DFT results

* Rh4YGe6 (I-42m): r²SCAN mean net atomic charge of Y from Bader analysis 1.82 e, mean net atomic charge of Rh from Bader analysis -0.72 e, mean net atomic charge of Ge from Bader analysis 0.18 e
* In5CoHo (P4/mmm): r²SCAN mean net atomic charge of Ho from Bader analysis 1.37 e, mean net atomic charge of Co from Bader analysis -0.49 e, mean net atomic charge of In from Bader analysis -0.18 e
* L12 Pt3Y (Pm-3m): r²SCAN mean net atomic charge of Y from Bader analysis 1.80 e, mean net atomic charge of Pt from Bader analysis -0.60 e
* GaAuTi2 (P4/mmm): r²SCAN mean net atomic charge of Ti from Bader analysis 1.19 e, mean net atomic charge of Au from Bader analysis -1.28 e, mean net atomic charge of Ga from Bader analysis -1.09 e
* Ni15Zn4Al (P4/mmm): r²SCAN mean net atomic charge of Ni from Bader analysis -0.22 e, mean net atomic charge of Zn from Bader analysis 0.32 e, mean net atomic charge of Al from Bader analysis 2.06 e
* AlCuPd6 (P4/mmm): r²SCAN mean net atomic charge of Pd from Bader analysis -0.36 e, mean net atomic charge of Cu from Bader analysis 0.30 e, mean net atomic charge of Al from Bader analysis 1.83 e
* NdNiGa (Pnma): r²SCAN mean net atomic charge of Nd from Bader analysis 1.30 e, mean net atomic charge of Ni from Bader analysis -0.80 e, mean net atomic charge of Ga from Bader analysis -0.50 e
* Pu2BaSe4 (Cmcm): r2SCAN+rVV10 mean net atomic charge of Ba from Bader analysis 1.46 e, mean net atomic charge of Pu from Bader analysis 1.73 e, mean net atomic charge of Se from Bader analysis -1.23 e
* KSc3Te5 (C2/m): r2SCAN+rVV10 mean net atomic charge of K from Bader analysis 0.83 e, mean net atomic charge of Sc from Bader analysis 1.69 e, mean net atomic charge of Te from Bader analysis -1.18 e
* PtMnAgO6 (C2/c): r²SCAN mean net atomic charge of Ag from Bader analysis 1.25 e, mean net atomic charge of Mn from Bader analysis 1.99 e, mean net atomic charge of Pt from Bader analysis 1.88 e, mean net atomic charge of O from Bader analysis -0.85 e
* LaRuGeN (P4/nmm): r²SCAN mean net atomic charge of La from Bader analysis 1.82 e, mean net atomic charge of Ru from Bader analysis -0.48 e, mean net atomic charge of Ge from Bader analysis 0.36 e, mean net atomic charge of N from Bader analysis -1.71 e
* ZrY2As3 (I4/mmm): r²SCAN mean net atomic charge of Y from Bader analysis 1.77 e, mean net atomic charge of Zr from Bader analysis 1.76 e, mean net atomic charge of As from Bader analysis -1.77 e
* W8Nb (I4/mmm): r²SCAN mean net atomic charge of Nb from Bader analysis 0.81 e, mean net atomic charge of W from Bader analysis -0.10 e
* La6As3P2S (C2/m): r2SCAN+rVV10 mean net atomic charge of La from Bader analysis 1.68 e, mean net atomic charge of As from Bader analysis -1.70 e, mean net atomic charge of P from Bader analysis -1.77 e, mean net atomic charge of S from Bader analysis -1.44 e
* CaGaP (Pnma): r²SCAN mean net atomic charge of Ca from Bader analysis 1.44 e, mean net atomic charge of Ga from Bader analysis 0.12 e, mean net atomic charge of P from Bader analysis -1.56 e
* Ni6FeSb (P4/mmm): r²SCAN mean net atomic charge of Fe from Bader analysis 0.54 e, mean net atomic charge of Ni from Bader analysis -0.14 e, mean net atomic charge of Sb from Bader analysis 0.29 e
* Y2Ir2Sn (Immm): r²SCAN mean net atomic charge of Y from Bader analysis 1.72 e, mean net atomic charge of Ir from Bader analysis -1.65 e, mean net atomic charge of Sn from Bader analysis -0.15 e
* Al13Mg7 (P-3m1): r²SCAN mean net atomic charge of Mg from Bader analysis 1.51 e, mean net atomic charge of Al from Bader analysis -0.81 e
* ZnRh4V3 (Pmma): r²SCAN mean net atomic charge of V from Bader analysis 1.12 e, mean net atomic charge of Rh from Bader analysis -0.90 e, mean net atomic charge of Zn from Bader analysis 0.24 e
* AgRhBa3 (P21/m): r²SCAN mean net atomic charge of Ba from Bader analysis 0.95 e, mean net atomic charge of Rh from Bader analysis -1.24 e, mean net atomic charge of Ag from Bader analysis -1.60 e
* Ga7AgCa2 (P-4m2): r²SCAN mean net atomic charge of Ca from Bader analysis 1.41 e, mean net atomic charge of Ag from Bader analysis -0.54 e, mean net atomic charge of Ga from Bader analysis -0.33 e
* Mn2SiP4O14 (C2/c): r2SCAN+U mean net atomic charge of Mn from Bader analysis 1.63 e, mean net atomic charge of Si from Bader analysis 3.38 e, mean net atomic charge of P from Bader analysis 3.90 e, mean net atomic charge of O from Bader analysis -1.59 e
* RuW2Ta3 (P4/mmm): r²SCAN mean net atomic charge of Ta from Bader analysis 0.89 e, mean net atomic charge of W from Bader analysis -0.72 e, mean net atomic charge of Ru from Bader analysis -1.22 e
* KMoSbO5 (P21/c): r²SCAN mean net atomic charge of K from Bader analysis 0.89 e, mean net atomic charge of Mo from Bader analysis 2.70 e, mean net atomic charge of Sb from Bader analysis 2.00 e, mean net atomic charge of O from Bader analysis -1.12 e
* AlIr4Ca2Si3 (P-4m2): r²SCAN mean net atomic charge of Ca from Bader analysis 1.43 e, mean net atomic charge of Ir from Bader analysis -2.01 e, mean net atomic charge of Al from Bader analysis 2.03 e, mean net atomic charge of Si from Bader analysis 1.05 e
* TlTh (Pbcm): r²SCAN mean net atomic charge of Th from Bader analysis 1.24 e, mean net atomic charge of Tl from Bader analysis -1.24 e
* Al3Li4Ge3O12I (P-43n): r²SCAN mean net atomic charge of Li from Bader analysis 0.91 e, mean net atomic charge of Al from Bader analysis 2.57 e, mean net atomic charge of Ge from Bader analysis 2.50 e, mean net atomic charge of O from Bader analysis -1.50 e, mean net atomic charge of I from Bader analysis -0.85 e
* Au4Cu2Ca (I4/mmm): r²SCAN mean net atomic charge of Ca from Bader analysis 1.47 e, mean net atomic charge of Cu from Bader analysis 0.29 e, mean net atomic charge of Au from Bader analysis -0.51 e
* Fe2LaGeSi (I4mm): r²SCAN mean net atomic charge of La from Bader analysis 1.48 e, mean net atomic charge of Fe from Bader analysis 0.14 e, mean net atomic charge of Ge from Bader analysis -0.97 e, mean net atomic charge of Si from Bader analysis -0.79 e
* ZnAu2MgSr2 (Ibam): r²SCAN mean net atomic charge of Sr from Bader analysis 1.33 e, mean net atomic charge of Mg from Bader analysis 1.43 e, mean net atomic charge of Au from Bader analysis -2.07 e, mean net atomic charge of Zn from Bader analysis 0.05 e
* MgNbRhIr (F-43m): r²SCAN mean net atomic charge of Mg from Bader analysis 1.61 e, mean net atomic charge of Nb from Bader analysis 1.42 e, mean net atomic charge of Rh from Bader analysis -1.15 e, mean net atomic charge of Ir from Bader analysis -1.87 e
* CuCs2F4 (Cmce): r2SCAN+U mean net atomic charge of Cs from Bader analysis 0.91 e, mean net atomic charge of Cu from Bader analysis 1.38 e, mean net atomic charge of F from Bader analysis -0.80 e